First-principles data

crystal  symmetry  case  functional  result
3R-CuAlO2  -  Cd_i defect  the study of a defect in DD-RSH-CAM (with r2SCAN's lattice and size correction)  defect's donor level by DD-RSH-CAM, below the conduction-band bottom 1.46 eV; defect's deepest level by DD-RSH-CAM, from the nearer band edge 2.16 eV
In2HfI6  P21/c  Te on I's site  the study of a defect in DD-RSH-CAM (on r2SCAN+rVV10's structures)  defect's donor level by DD-RSH-CAM, below the conduction-band bottom 1.66 eV; defect's acceptor level by DD-RSH-CAM, above the valence-band top 0.94 eV; defect's deepest level by DD-RSH-CAM, from the nearer band edge 0.94 eV
Cu3PSe4  Pmn2_1  P_i defect  the study of a defect in DD-RSH-CAM (with r2SCAN's lattice and size correction)  defect's donor level by DD-RSH-CAM, below the conduction-band bottom 1.74 eV; defect's acceptor level by DD-RSH-CAM, above the valence-band top 1.14 eV; defect's deepest level by DD-RSH-CAM, from the nearer band edge 0.65 eV
CdZn3S4  P-43m  interstitial Ga  the study of a defect in DD-RSH-CAM (with r2SCAN's lattice and size correction)  defect's donor level by DD-RSH-CAM, below the conduction-band bottom 0.61 eV; defect's acceptor level by DD-RSH-CAM, above the valence-band top 3.30 eV; defect's deepest level by DD-RSH-CAM, from the nearer band edge 1.71 eV